Calculations on Ta₅Al₃C in P6₃/mcm (temperature: 1600) with PET-MAD, by classical dynamics yield a mean linear thermal expansion coefficient from 300 to 1600 K by molecular dynamics with a universal interatomic potential of 8.7 ×10⁻⁶ K⁻¹.